DFT results

| Compound | Symmetry | experiment | Theory | Calculated E$_{gap}$ [eV] |
|---|---|---|---|---|
| orthorhombic Na$_2$In | C222$_1$ | - | HSE | 0.0 |
| titania-B | - | band gap 3.0 eV (TiO2 (B), n-type) | HSE | 4.4 |